First-principles data

With DFT-PBEsol, we obtain for GaGe [Cm, #8] a volume of the unit cell of 166.7 Å³ and a number of formula units Z of 4.
Calculations on Cs₃BaGe₂Cl₉ [P-3m1, #164] with r2SCAN+rVV10 yield a cell volume (15 atoms) of 492.3 Å³.
With mBEEF, we obtain for Mg₂Si [Fm-3m, #225] a unit cell volume (Z = 4) of 249.6 Å³.
With SevenNet-0+D3(BJ) (machine-learned potential), we obtain for CdTiO3 [R3c] a unit cell volume (hexagonal axes, Z = 6) of 344.7 Å³.
Calculations on SrCuIn₂Ge [I4mm, #107] with DFT-r2SCAN yield a cell volume of 229.5 Å³, a number of formula units Z of 2 and a volume per atom of 22.95 Å³.
Calculations on Li₇Cu [Fmmm, #69] with r2SCAN+rVV10 yield a cell volume (32 atoms) of 559.0 Å³.
Calculations on BeMnSiO4 [Pc] with r2SCAN+U yield a volume of the unit cell (Z = 2) of 151.8 Å³.
With DFT-r2SCAN, we obtain for BaHg₂ZnF₈ [P2/m, #10] a unit cell volume of 185.2 Å³ and a number of atoms in the cell of 12.
Calculations on TaMoCoPt [Pmmm, #47] with DFT-HSE06 yield a conventional cell volume of 57.47 Å³ and a number of atoms in the cell of 4.
Calculations on In2Ga2P3Sb [Amm2] with r2SCAN+SOC yield a conventional cell volume of 400.1 Å³ and a number of formula units Z of 2.
Calculations on Ca₄TaNbN₆ [C2, #5] with optB88-vdW yield a volume of the unit cell of 312.6 Å³ and a number of formula units Z of 2.
Calculations on LiCu3Sn2 [P-3m1] with PET-MAD-S 1.6 (machine-learned potential) yield a unit cell volume (12 atoms) of 215.3 Å³.
With PET-OMAD-S (machine-learned potential), we obtain for NbCu₂ [I4/mmm, #139] a volume of the unit cell of 80.76 Å³ and a number of atoms in the cell of 6.
Calculations on Ag₃O [P-31m, #162] with DFT-PBEsol yield a unit-cell volume (8 atoms) of 118.1 Å³.
With DFT-r2SCAN, we obtain for CdAs₂ [I4₁22, #98] a cell volume of 305.3 Å³ and a number of atoms in the cell of 12.
With DFT-r2SCAN, we obtain for LaNbSn₂ [Cmcm, #63] a unit cell volume of 4286 Å³ and a number of atoms in the cell of 160.
With WC, we obtain for Ge₃SSeTe [Cm, #8] a unit cell volume of 279.0 Å³ and a number of atoms in the cell of 12.
Calculations on CsMg₄PAs₂ [P4/mmm, #123] with DFT-r2SCAN yield a volume of the conventional unit cell (8 atoms) of 210.3 Å³.
Calculations on Ca₂RhSi [P-1, #2] with DFT-r2SCAN yield a unit-cell volume (Z = 4) of 375.0 Å³ and a volume per atom of 23.44 Å³.
With r2SCAN+D3(BJ)-ATM, we obtain for InAl4P2As3 [R3m] a unit-cell volume (hexagonal axes, 30 atoms) of 680.6 Å³ and a volume per atom of 22.69 Å³.
Calculations on Ti₃IrSi₄ [Pm, #6] with MACE-MPA-0 (machine-learned potential) yield a unit cell volume (8 atoms) of 114.2 Å³.
With optPBE-vdW, we obtain for Zr₆MnSnPb [P-6, #174] a unit cell volume of 198.0 Å³ and a number of atoms in the cell of 9.
Calculations on Sc₃Ir₂Hg₃ [P-62m, #189] with DFT (LDA) yield a cell volume V (8 atoms) of 143.3 Å³.
With PET-OMAD-S (machine-learned potential), we obtain for RuAl₂ [I4/mmm, #139] a volume of the conventional unit cell of 81.96 Å³ and a number of atoms in the cell of 6.